Calculated properties

Crystal, Space group, Functional, Result
ordered Cd0.8Zn0.2S, #82, r²SCAN, unit cell volume (20 atoms) 482.6 Å³
TiPd12Bi3, #123, r²SCAN, unit cell volume (Z = 1) 266.1 Å³
Ti4WC5, #166, r²SCAN, "unit cell volume (hexagonal axes, Z = 3) 305.3 Å³"
Ni2CuSn2, #156, PET-OMat-S (machine-learned potential), unit cell volume 80.70 Å³; number of atoms in the cell 5
Li2InGaSe4, #121, GGA-PBEsol, unit cell volume (16 atoms) 385.8 Å³; volume per atom 24.11 Å³
In2Ga2GeO8, C2/m, r²SCAN, unit cell volume 325.3 Å³; number of atoms in the cell 26; volume per atom 12.51 Å³
BaCuSF, #129, r²SCAN, unit cell volume 153.7 Å³; number of atoms in the cell 8
AgSbF4, #123, r²SCAN, unit cell volume (Z = 1) 86.95 Å³
B2NP, #160, SevenNet-0 (machine-learned potential), "unit cell volume (hexagonal axes, Z = 3) 104.8 Å³; volume per atom 8.736 Å³"
Ta2Nb2CN3, I4/mmm, GGA-PBEsol, unit cell volume (16 atoms) 170.0 Å³
KBa3Sn2TaO10, I4mm, r²SCAN, unit cell volume 498.8 Å³; number of formula units Z 2
NaBaNb2O5N, #8, r²SCAN, unit cell volume 269.6 Å³; number of atoms in the cell 20
C5H7ON3S·3H2O, P-1, r2SCAN+rVV10, unit cell volume (Z = 2) 457.6 Å³
KZnGaAl2P4, P3m1, GGA-PBEsol, unit cell volume 191.0 Å³; number of atoms in the cell 9
Y4Ni17Ru3, #189, r²SCAN, unit cell volume 328.8 Å³; number of formula units Z 1; volume per atom 13.70 Å³
Li2VO2N, Cmc21, r2SCAN+rVV10, unit cell volume 253.7 Å³; number of atoms in the cell 24
WNbC2, R-3m, GGA-PBE, "unit cell volume (hexagonal axes, 12 atoms) 130.2 Å³"
K2Fe5Ge6O19(OH)3, #143, r2SCAN+U, unit cell volume 386.8 Å³; number of formula units Z 1; volume per atom 10.18 Å³
ThAl2Si2, #164, r²SCAN, unit cell volume (Z = 1) 104.9 Å³
Ba3Pb3P4S16, C2/m, GGA-PBE, unit cell volume (Z = 2) 1345 Å³
Ti6In2N, #225, GGA-PBEsol, unit cell volume 565.4 Å³; number of formula units Z 4
Ca4Ni4Cd, #12, r²SCAN, unit cell volume 378.3 Å³; number of formula units Z 2; volume per atom 21.02 Å³
ordered Hg0.5Mg0.5Se, #156, GGA-PBEsol, unit cell volume (4 atoms) 110.1 Å³
La2PtAu, #123, TM, unit cell volume 99.36 Å³; number of formula units Z 1